Computed values

VN2F4 in P-1
functional: HSE06+D3(BJ)
remark: another spin order may be lower
total spin moment per formula unit: 1.00 μB

Mn4Co8SnPb3 in Pm-3m
functional: r2SCAN
remark: another spin order may be lower
total spin moment per formula unit: 21.38 μB

CoAu5 in P4/mmm
functional: LDA
remark: other calculations of this phase find no net moment
total spin moment per formula unit: 1.77 μB

V2Mn3Si in Cmmm
functional: r2SCAN
total spin moment per formula unit: 4.87 μB

CaCdGa in Pnma
functional: r2SCAN+rVV10
total spin moment per formula unit: 0.00 μB

Ti2Cl3I3 in Pm
functional: r2SCAN+rVV10
total spin moment per formula unit: 0.07 μB

KNiNpS3 in Cmcm
functional: r2SCAN
total spin moment per formula unit: 0.00 μB

Se5S in C2
functional: r2SCAN+D4
total spin moment per formula unit: 0.00 μB

Cs2CrOF4 in Cmcm
functional: PBE+U
remark: another spin order may be lower
total spin moment per formula unit: 2.0 μB

gadolinium fluoride sulfate in Pnma
functional: r2SCAN
total spin moment per formula unit: 0.00 μB

Cs2OsOCl5 in I4mm
functional: r2SCAN+rVV10
total spin moment per formula unit: 0.00 μB

MoMn3As3 in C2/m
functional: r2SCAN+rVV10
total spin moment per formula unit: 7.18 μB

Cs2BeO2 in I4/mmm
functional: r2SCAN
total spin moment per formula unit: 0.00 μB

Sr2BeSi2O7 in P-421m
functional: r2SCAN
total spin moment per formula unit: 0.00 μB

NdSbSe in P4/nmm
functional: r2SCAN+rVV10
remark: 4f moments left out
total spin moment per formula unit: 0.00 μB

Li3Ni5O10 in C2/m
functional: r2SCAN+U
remark: the magnetic order is undecided
total spin moment per formula unit: 1.00 μB

Na2CoMnO4 in I-4m2
functional: PW91
remark: another spin order may be lower
total spin moment per formula unit: 5.83 μB

GdScPd in P-62m
functional: PBE
total spin moment per formula unit: 7.64 μB

Mn6V2O11 in P-1
functional: r2SCAN+U
total spin moment per formula unit: 0.00 μB

Ti4MoCo in Cmmm
functional: PBEsol
total spin moment per formula unit: 0.00 μB

Ti3GeO in Cmcm
functional: r2SCAN
total spin moment per formula unit: 0.00 μB

Zr6RuSb2 in P-6
functional: r2SCAN
total spin moment per formula unit: 0.00 μB

PdNi2Cd in P4/mmm
functional: AM05
remark: another spin order may be lower
total spin moment per formula unit: 1.00 μB

Mn3Fe3Pt2Ni2 in P4mm
functional: TM
remark: another spin order may be lower
total spin moment per formula unit: 18.68 μB

La2OSeF2 in R-3m
functional: r2SCAN
total spin moment per formula unit: 0.00 μB

CsY3Te4 in R-3m
functional: PBE
total spin moment per formula unit: 0.00 μB

Sb4TeSe5 in P21/m
functional: r2SCAN+rVV10
total spin moment per formula unit: 0.00 μB

FeNi3Si2 in P-6m2
functional: r2SCAN
remark: another spin order may be lower
total spin moment per formula unit: 2.08 μB

Zr3CoAs2 in Pnma
functional: r2SCAN
total spin moment per formula unit: 0.00 μB

RbReCl6 in R-3
functional: r2SCAN+rVV10
total spin moment per formula unit: 2.0 μB

Mg3ScPS3 in P4/mmm
functional: HSE06
total spin moment per formula unit: 0.00 μB

Li3IrPd4Cd4In4 in Fm-3m
functional: rev-vdW-DF2
total spin moment per formula unit: 0.00 μB